{"formula": "CdAl4Sb4S", "sg": "R3m, no. 160", "case": "neutral missing cadmium atom (v_Cd), μ_Cd at the Cd-rich limit", "xc": "r2SCAN+rVV10", "formation energy [eV]": 2.1}
{"formula": "Ca3YAu4", "sg": "Im-3m, no. 229", "case": "neutral gold on the calcium site (Au_Ca), 32-atom supercell, referenced to the pure elements", "xc": "GGA-PBEsol", "formation energy [eV]": 1.2}
{"formula": "rhombohedral BiAlO3", "sg": "R3c", "case": "neutral O vacancy, O-rich", "xc": "r²SCAN", "formation energy [eV]": 5.2}
{"formula": "NbTi2Si2C5", "sg": "P3m1, no. 156", "case": "neutral carbon on the silicon site (C_Si) (site 1 of 2), 30-atom supercell, referenced to the pure elements", "xc": "SevenNet-0 (machine-learned potential)", "formation energy [eV]": 3.8}
{"formula": "VTa4NbC6", "sg": "P3m1, no. 156", "case": "neutral missing tantalum atom (Va_Ta) (site 1 of 4), 48-atom supercell, referenced to the pure elements", "xc": "MS0", "remark": "doubtful: it includes the strain energy of another functional's geometry", "formation energy [eV]": 4.4}
{"formula": "Y2Pt9Ag", "sg": "P4/mmm", "case": "neutral Pt-on-Y antisite, 24-atom cell, from the pure elements", "xc": "MACE-MPA-0 (machine-learned potential)", "formation energy [eV]": 4.2}
{"formula": "LaCo4Zn", "sg": "P-6m2, no. 187", "case": "neutral missing zinc atom (v_Zn), μ_Zn at the Zn-rich limit", "xc": "r²SCAN", "remark": "Another defect let the crystal relax to a form that is 8 meV per atom lower, so the crystal may be unstable, though in a metal so small a gain may come from the sampling of k-points", "formation energy [eV]": 0.6}
{"formula": "PtCuPS2", "sg": "Cmc2_1, no. 36", "case": "neutral interstitial argon (Ar_i), 30-atom supercell, referenced to the pure elements", "xc": "GGA-PBEsol", "formation energy [eV]": 4.9}
{"formula": "PbMn2I6", "sg": "C2/m, no. 12", "case": "neutral lead on the iodine site (Pb_I) (next to 1 Mn and 2 Pb), 36-atom supercell, referenced to the pure elements", "xc": "BEEF-vdW", "remark": "doubtful: it includes the strain energy of another functional's geometry", "formation energy [eV]": 2.8}
{"formula": "Ti3AlB4", "sg": "Pmmm", "case": "neutral Ti vacancy (12-fold site), 32-atom cell, from the pure elements", "xc": "HSE06", "remark": "doubtful: it includes the strain energy of another functional's geometry", "formation energy [eV]": 5.7}
{"formula": "Y2Co3Al9", "sg": "Cmcm, no. 63", "case": "neutral missing cobalt atom (v_Co), μ_Co at the Co-rich limit", "xc": "r²SCAN", "formation energy [eV]": 2.3}
{"formula": "YTaCo4B4", "sg": "P4/mmm, no. 123", "case": "neutral yttrium on the cobalt site (Y_Co), 40-atom supercell, referenced to the pure elements", "xc": "r2SCAN+rVV10", "formation energy [eV]": 5.4}
{"formula": "HfAl4C4", "sg": "P3m1, no. 156", "case": "neutral missing aluminum atom (v_Al), μ_Al at the Al-rich limit", "xc": "r²SCAN", "formation energy [eV]": 1.2}
{"formula": "Cu3Si", "sg": "C2/m, no. 12", "case": "neutral missing silicon atom (v_Si), supercell of 32 atoms, under copper-rich conditions", "xc": "r²SCAN", "formation energy [eV]": 0.5}
{"formula": "Hf5TaRu6", "sg": "Immm, no. 71", "case": "neutral tantalum on the hafnium site (Ta_Hf) (site 1 of 3), 24-atom supercell, referenced to the pure elements", "xc": "PET-OMAD-S (machine-learned potential)", "formation energy [eV]": 1.0}
{"formula": "Ta", "sg": "P-421m", "case": "neutral Ta vacancy, site 8f at 0.07 0.76 0.25, Ta-rich", "xc": "r²SCAN", "formation energy [eV]": 3.3, "experimental value": "Ta (bcc, Im-3m): vacancy formation energy = 2.8 eV"}
{"formula": "Sn4SeTe3", "sg": "P2/c, no. 13", "case": "neutral tin on the selenium site (Sn_Se), 32-atom supercell, referenced to the pure elements", "xc": "LDA", "remark": "doubtful: it includes the strain energy of another functional's geometry", "formation energy [eV]": 1.3}
{"formula": "ZrCuGa", "sg": "Imm2", "case": "neutral Cu vacancy, 24-atom cell, from the pure elements", "xc": "GGA-PBEsol", "formation energy [eV]": 1.6}
{"formula": "BaSrTe2", "sg": "R-3m, no. 166", "case": "neutral interstitial barium (Ba_i), 28-atom supercell, referenced to the pure elements", "xc": "GGA-PBEsol", "remark": "doubtful", "formation energy [eV]": 2.1}
{"formula": "LaIr2Ge2", "sg": "P4/nmm, no. 129", "case": "neutral missing germanium atom (v_Ge) (4-fold site), 30-atom supercell, referenced to the pure elements", "xc": "optB88-vdW", "remark": "doubtful: it includes the strain energy of another functional's geometry", "formation energy [eV]": 1.4}
{"formula": "PtAuGa2", "sg": "P-3m1", "case": "neutral Pt vacancy, 36-atom cell, from the pure elements", "xc": "HSE06", "remark": "doubtful: it includes the strain energy of another functional's geometry", "formation energy [eV]": 1.9}
{"formula": "La3Pt2", "sg": "R-3, no. 148", "case": "neutral missing lanthanum atom (v_La) (5-fold site), supercell of 30 atoms, under lanthanum-rich conditions", "xc": "MACE-MPA-0 (machine-learned potential)", "remark": "doubtful: a label or description may not fit the structure that was computed", "formation energy [eV]": 0.7}
{"formula": "SrRuO3", "sg": "C222_1, no. 20", "case": "neutral missing oxygen atom (v_O), O-rich chemical potential, lattice site 8c, frac. coords. [0.24, 0.41, 0.72]", "xc": "r²SCAN", "formation energy [eV]": 3.3}